Within r2SCAN, AgSrSeF (P4/nmm, no. 129) (T = 300 K) is found to have a median speed of heat-carrying phonons along the lowest-κ direction of 2.1 km/s and a median lifetime of heat-carrying phonons along the direction of lowest thermal conductivity of 9.1 ps. Within r2SCAN, NaP4N7 (C2/c, no. 15) (T = 300 K) is found to have a median velocity of phonons carrying heat along the best-conducting direction of 4.3 km/s and a median phonon scattering time for heat-carrying modes in the direction of best heat conduction of 16 ps. Within r2SCAN+U, Mg3MnO8B2 (C2/m, no. 12) (T = 300 K) is found to have a median speed of heat-carrying phonons along the lowest-κ direction of 3.3 km/s and a median lifetime of heat-carrying phonons along the direction of lowest thermal conductivity of 12 ps. CrCuBaTe3 (P21/m, no. 11) (T = 300 K) was studied in r2SCAN+rVV10, where its median speed of heat-carrying phonons along the lowest-κ direction equals 1.2 km/s and its median lifetime of heat-carrying phonons along the direction of lowest thermal conductivity equals 17 ps. Within r2SCAN, cubic Hf3N4 (T = 300 K) is found to have a κ-weighted median phonon speed of 2.0 km/s. Within r2SCAN, Mn3Sr2Sb2O2 (I4/mmm, no. 139) (T = 300 K) is found to have a median speed of heat-carrying phonons along the lowest-κ direction of 1.7 km/s and a median lifetime of heat-carrying phonons along the direction of lowest thermal conductivity of 21 ps. Within r2SCAN+rVV10, VOF3 (Pc, no. 7) (T = 300 K) is found to have a median speed of heat-carrying phonons along the lowest-κ direction of 1.6 km/s and a median lifetime of heat-carrying phonons along the direction of lowest thermal conductivity of 2.7 ps. MnS2 (P-3m1, no. 164) (T = 300 K) was studied in r2SCAN+rVV10, where its median velocity of phonons carrying heat along the best-conducting direction equals 2.8 km/s and its median phonon scattering time for heat-carrying modes in the direction of best heat conduction equals 18 ps.